Calculated properties

[HSEsol] inverse spinel NiFe₂O₄ (space group Imma): total magnetic moment = 2.00 μB per formula unit
[r2SCAN meta-GGA] triclinic Zr₁₅GeO₃₂ (space group P1): magnetic moment = 0.00 μB/formula unit